First-principles data

## Li6GdB3O9 (space group P2_1/c)
r²SCAN shifted to the HSE06 gap results
E_onset (direct absorption, α = 1/μm): 6.67 eV
calculated excess of the optical onset over the energy gap: 0.22 eV
E_onset (direct absorption, α = 10/μm): 8.28 eV
optical absorption coefficient for vertical transitions at a wavelength of 589 nm: 0.00 per μm
ideal solar cell efficiency for a 0.5 μm thick absorber with direct absorption only: 0.0 %

## C8H12O6P2 (space group P21/c)
r²SCAN+rVV10 shifted to the HSE06 gap results
E_onset (direct absorption, α = 1/μm): 5.54 eV
calculated excess of the optical onset over the energy gap: 0.04 eV
E_onset (direct absorption, α = 10/μm): 5.54 eV
optical absorption coefficient for vertical transitions at a wavelength of 589 nm: 0.00 per μm
ideal solar cell efficiency for a 0.5 μm thick absorber with direct absorption only: 0.0 %

## K2Mg3Cl8 (space group C2/m)
r²SCAN+rVV10 shifted to the HSE06 gap results
E_onset (direct absorption, α = 1/μm): 6.60 eV
calculated excess of the optical onset over the energy gap: 0.13 eV
E_onset (direct absorption, α = 10/μm): 7.59 eV
optical absorption coefficient for vertical transitions at a wavelength of 589 nm: 0.00 per μm
ideal solar cell efficiency for a 0.5 μm thick absorber with direct absorption only: 0.0 %

## zinc cobalt bromide Zn2CoBr6 (space group Ibam)
r²SCAN+U+rVV10 shifted to the HSE06 gap results
E_onset (direct absorption, α = 1/μm): 4.27 eV
calculated excess of the optical onset over the energy gap: 0.02 eV
E_onset (direct absorption, α = 10/μm): 4.34 eV
optical absorption coefficient for vertical transitions at a wavelength of 589 nm: 0.00 per μm
ideal solar cell efficiency for a 0.5 μm thick absorber with direct absorption only: 0.0 %

## thallium strontium bromide Tl2SrBr4 (space group C2/m)
r²SCAN+rVV10 shifted to the HSE06 gap results
E_onset (direct absorption, α = 1/μm): 3.99 eV
calculated excess of the optical onset over the energy gap: 0.00 eV
E_onset (direct absorption, α = 10/μm): 4.48 eV
optical absorption coefficient for vertical transitions at a wavelength of 589 nm: 0.00 per μm
ideal solar cell efficiency for a 0.5 μm thick absorber with direct absorption only: 0.0 %

## C4H8N6O2 (space group P2_1/c)
r²SCAN+rVV10 shifted to the HSE06 gap results
E_onset (direct absorption, α = 1/μm): 5.64 eV
calculated excess of the optical onset over the energy gap: 0.01 eV
E_onset (direct absorption, α = 10/μm): 5.85 eV
optical absorption coefficient for vertical transitions at a wavelength of 589 nm: 0.00 per μm
ideal solar cell efficiency for a 0.5 μm thick absorber with direct absorption only: 0.0 %

## sodium lithium oxide NaLiO2 (space group P6_3/mmc)
r²SCAN shifted to the HSE06 gap results
E_onset (direct absorption, α = 1/μm): 3.73 eV
calculated excess of the optical onset over the energy gap: 0.02 eV
E_onset (direct absorption, α = 10/μm): 6.65 eV
optical absorption coefficient for vertical transitions at a wavelength of 589 nm: 0.00 per μm
ideal solar cell efficiency for a 0.5 μm thick absorber with direct absorption only: 0.4 %

## K2IF (space group P4/nmm)
r²SCAN shifted to the HSE06 gap + spin-orbit coupling results
E_onset (direct absorption, α = 1/μm): 5.17 eV
calculated excess of the optical onset over the energy gap: 0.04 eV
E_onset (direct absorption, α = 10/μm): 5.95 eV
optical absorption coefficient for vertical transitions at a wavelength of 589 nm: 0.00 per μm
ideal solar cell efficiency for a 0.5 μm thick absorber with direct absorption only: 0.0 %

## triclinic V2NiO6
r²SCAN+U shifted to the HSE06 gap results
E_onset (direct absorption, α = 1/μm): 3.39 eV
calculated excess of the optical onset over the energy gap: 0.13 eV
E_onset (direct absorption, α = 10/μm): 3.84 eV
optical absorption coefficient for vertical transitions at a wavelength of 589 nm: 0.00 per μm
ideal solar cell efficiency for a 0.5 μm thick absorber with direct absorption only: 1.8 %

## RbGaO2 (space group Pbca)
r²SCAN shifted to the HSE06 gap results
E_onset (direct absorption, α = 1/μm): 5.00 eV
calculated excess of the optical onset over the energy gap: 0.12 eV
E_onset (direct absorption, α = 10/μm): 5.55 eV
optical absorption coefficient for vertical transitions at a wavelength of 589 nm: 0.00 per μm
ideal solar cell efficiency for a 0.5 μm thick absorber with direct absorption only: 0.0 %

## sodium uranium molybdenum oxide Na6UMo4O18 (space group P-1)
r²SCAN shifted to the HSE06 gap results
E_onset (direct absorption, α = 1/μm): 4.32 eV
calculated excess of the optical onset over the energy gap: 0.05 eV
E_onset (direct absorption, α = 10/μm): 4.65 eV
optical absorption coefficient for vertical transitions at a wavelength of 589 nm: 0.00 per μm
ideal solar cell efficiency for a 0.5 μm thick absorber with direct absorption only: 0.0 %

## rubidium erbium yttrium sulfide Rb3ErY2S6 (space group C2/m)
r²SCAN+rVV10 shifted to the HSE06 gap results
remark: 4f levels left out
E_onset (direct absorption, α = 1/μm): 3.95 eV
calculated excess of the optical onset over the energy gap: 0.70 eV
E_onset (direct absorption, α = 10/μm): 4.01 eV
optical absorption coefficient for vertical transitions at a wavelength of 589 nm: 0.00 per μm
ideal solar cell efficiency for a 0.5 μm thick absorber with direct absorption only: 0.0 %

## sodium copper thorium sulfide NaCuThS3 (space group Cmcm)
r²SCAN shifted to the HSE06 gap results
E_onset (direct absorption, α = 1/μm): 3.17 eV
calculated excess of the optical onset over the energy gap: 0.34 eV
E_onset (direct absorption, α = 10/μm): 3.76 eV
optical absorption coefficient for vertical transitions at a wavelength of 589 nm: 0.00 per μm
ideal solar cell efficiency for a 0.5 μm thick absorber with direct absorption only: 3.0 %

## K3Mg2H7 (space group I4/mmm)
r²SCAN shifted to the HSE06 gap results
E_onset (direct absorption, α = 1/μm): 4.87 eV
calculated excess of the optical onset over the energy gap: 0.35 eV
E_onset (direct absorption, α = 10/μm): 5.40 eV
optical absorption coefficient for vertical transitions at a wavelength of 589 nm: 0.00 per μm
ideal solar cell efficiency for a 0.5 μm thick absorber with direct absorption only: 0.0 %

## lead cadmium nickel fluoride PbCdNiF6 (space group P-31c)
r²SCAN+U shifted to the HSE06 gap results
E_onset (direct absorption, α = 1/μm): 5.68 eV
calculated excess of the optical onset over the energy gap: 0.39 eV
E_onset (direct absorption, α = 10/μm): 5.78 eV
optical absorption coefficient for vertical transitions at a wavelength of 589 nm: 0.00 per μm
ideal solar cell efficiency for a 0.5 μm thick absorber with direct absorption only: 0.0 %

## Ba3O2At2 (space group C2/m)
r²SCAN+rVV10 shifted to the HSE06 gap results
E_onset (direct absorption, α = 1/μm): 3.68 eV
calculated excess of the optical onset over the energy gap: 0.29 eV
E_onset (direct absorption, α = 10/μm): 4.85 eV
optical absorption coefficient for vertical transitions at a wavelength of 589 nm: 0.00 per μm
ideal solar cell efficiency for a 0.5 μm thick absorber with direct absorption only: 0.6 %

## RbVH2P2O6 (space group Cmc2_1)
r²SCAN+U shifted to the HSE06 gap results
E_onset (direct absorption, α = 1/μm): 3.29 eV
calculated excess of the optical onset over the energy gap: 0.35 eV
E_onset (direct absorption, α = 10/μm): 5.16 eV
optical absorption coefficient for vertical transitions at a wavelength of 589 nm: 0.00 per μm
ideal solar cell efficiency for a 0.5 μm thick absorber with direct absorption only: 2.5 %

## potassium yttrium iodide KYI4 (space group C2/m)
r²SCAN+rVV10 shifted to the HSE06 gap results
E_onset (direct absorption, α = 1/μm): 3.88 eV
calculated excess of the optical onset over the energy gap: 0.75 eV
E_onset (direct absorption, α = 10/μm): 4.41 eV
optical absorption coefficient for vertical transitions at a wavelength of 589 nm: 0.00 per μm
ideal solar cell efficiency for a 0.5 μm thick absorber with direct absorption only: 1.2 %

## strontium silver iridium fluoride SrAgIrF6 (space group P-31c)
r²SCAN shifted to the HSE06 gap results
E_onset (direct absorption, α = 1/μm): 4.10 eV
calculated excess of the optical onset over the energy gap: 0.33 eV
E_onset (direct absorption, α = 10/μm): 5.54 eV
optical absorption coefficient for vertical transitions at a wavelength of 589 nm: 0.00 per μm
ideal solar cell efficiency for a 0.5 μm thick absorber with direct absorption only: 0.0 %

## C14H8AuFeN7 (space group C2/m)
r²SCAN+rVV10 shifted to the HSE06 gap results
E_onset (direct absorption, α = 1/μm): 2.95 eV
calculated excess of the optical onset over the energy gap: 0.10 eV
E_onset (direct absorption, α = 10/μm): 3.04 eV
optical absorption coefficient for vertical transitions at a wavelength of 589 nm: 0.00 per μm
ideal solar cell efficiency for a 0.5 μm thick absorber with direct absorption only: 5.0 %

## lithium thallium manganese chloride Li3Tl3MnCl8 (space group R-3m)
r²SCAN+U+rVV10 shifted to the HSE06 gap results
E_onset (direct absorption, α = 1/μm): 4.17 eV
calculated excess of the optical onset over the energy gap: 1.30 eV
E_onset (direct absorption, α = 10/μm): 4.25 eV
optical absorption coefficient for vertical transitions at a wavelength of 589 nm: 0.00 per μm
ideal solar cell efficiency for a 0.5 μm thick absorber with direct absorption only: 0.2 %

## Ba2SnS4 (space group P21/m)
r²SCAN+rVV10 shifted to the HSE06 gap results
E_onset (direct absorption, α = 1/μm): 3.22 eV
calculated excess of the optical onset over the energy gap: 0.05 eV
E_onset (direct absorption, α = 10/μm): 3.94 eV
optical absorption coefficient for vertical transitions at a wavelength of 589 nm: 0.00 per μm
ideal solar cell efficiency for a 0.5 μm thick absorber with direct absorption only: 2.5 %

## Ba2(C2O4)2·7H2O (space group C2/c)
r²SCAN+rVV10 shifted to the HSE06 gap results
E_onset (direct absorption, α = 1/μm): 5.63 eV
calculated excess of the optical onset over the energy gap: 0.18 eV
E_onset (direct absorption, α = 10/μm): 6.58 eV
optical absorption coefficient for vertical transitions at a wavelength of 589 nm: 0.00 per μm
ideal solar cell efficiency for a 0.5 μm thick absorber with direct absorption only: 0.0 %

## K2Cu(SO4)2·6H2O (space group P2_1/c)
r²SCAN shifted to the HSE06 gap results
E_onset (direct absorption, α = 1/μm): 5.87 eV
calculated excess of the optical onset over the energy gap: 1.35 eV
E_onset (direct absorption, α = 10/μm): 9.88 eV
optical absorption coefficient for vertical transitions at a wavelength of 589 nm: 0.00 per μm
ideal solar cell efficiency for a 0.5 μm thick absorber with direct absorption only: 0.0 %

## C18H32CuN2O16 (space group P-1)
r²SCAN+rVV10 shifted to the HSE06 gap results
E_onset (direct absorption, α = 1/μm): 5.58 eV
calculated excess of the optical onset over the energy gap: 1.16 eV
E_onset (direct absorption, α = 10/μm): 6.28 eV
optical absorption coefficient for vertical transitions at a wavelength of 589 nm: 0.00 per μm
ideal solar cell efficiency for a 0.5 μm thick absorber with direct absorption only: 0.0 %

## C4H20MnN4O18V6 (space group P-1)
r²SCAN+U+rVV10 shifted to the HSE06 gap results
E_onset (direct absorption, α = 1/μm): 2.93 eV
calculated excess of the optical onset over the energy gap: 0.07 eV
E_onset (direct absorption, α = 10/μm): 4.58 eV
optical absorption coefficient for vertical transitions at a wavelength of 589 nm: 0.00 per μm
ideal solar cell efficiency for a 0.5 μm thick absorber with direct absorption only: 5.1 %

## C2H8Cl3MnN (space group P2_1/c)
r²SCAN+rVV10 shifted to the HSE06 gap results
E_onset (direct absorption, α = 1/μm): 5.58 eV
calculated excess of the optical onset over the energy gap: 0.06 eV
E_onset (direct absorption, α = 10/μm): 5.77 eV
optical absorption coefficient for vertical transitions at a wavelength of 589 nm: 0.00 per μm
ideal solar cell efficiency for a 0.5 μm thick absorber with direct absorption only: 0.0 %

## indium aluminum nitride InAl2N3 (space group Cc)
r²SCAN shifted to the HSE06 gap results
E_onset (direct absorption, α = 1/μm): 3.33 eV
calculated excess of the optical onset over the energy gap: 0.11 eV
E_onset (direct absorption, α = 10/μm): 4.10 eV
optical absorption coefficient for vertical transitions at a wavelength of 589 nm: 0.00 per μm
ideal solar cell efficiency for a 0.5 μm thick absorber with direct absorption only: 2.1 %

## C18H26 (space group P-1)
r²SCAN+rVV10 shifted to the HSE06 gap results
E_onset (direct absorption, α = 1/μm): 3.87 eV
calculated excess of the optical onset over the energy gap: 0.11 eV
E_onset (direct absorption, α = 10/μm): 5.10 eV
optical absorption coefficient for vertical transitions at a wavelength of 589 nm: 0.00 per μm
ideal solar cell efficiency for a 0.5 μm thick absorber with direct absorption only: 0.1 %

## strontium zirconium fluoride SrZr2F10 (space group C2/c)
r²SCAN shifted to the HSE06 gap results
E_onset (direct absorption, α = 1/μm): 8.43 eV
calculated excess of the optical onset over the energy gap: 0.21 eV
E_onset (direct absorption, α = 10/μm): 9.08 eV
optical absorption coefficient for vertical transitions at a wavelength of 589 nm: 0.00 per μm
ideal solar cell efficiency for a 0.5 μm thick absorber with direct absorption only: 0.0 %

## potassium lead fluoride K5Pb2F13 (space group C2/m)
r²SCAN shifted to the HSE06 gap results
E_onset (direct absorption, α = 1/μm): 5.36 eV
calculated excess of the optical onset over the energy gap: 0.41 eV
E_onset (direct absorption, α = 10/μm): 5.65 eV
optical absorption coefficient for vertical transitions at a wavelength of 589 nm: 0.00 per μm
ideal solar cell efficiency for a 0.5 μm thick absorber with direct absorption only: 0.0 %

## C6H8FeN4O3 (space group P-1)
r²SCAN+rVV10 shifted to the HSE06 gap results
E_onset (direct absorption, α = 1/μm): 3.25 eV
calculated excess of the optical onset over the energy gap: 0.08 eV
E_onset (direct absorption, α = 10/μm): 3.34 eV
optical absorption coefficient for vertical transitions at a wavelength of 589 nm: 0.00 per μm
ideal solar cell efficiency for a 0.5 μm thick absorber with direct absorption only: 2.4 %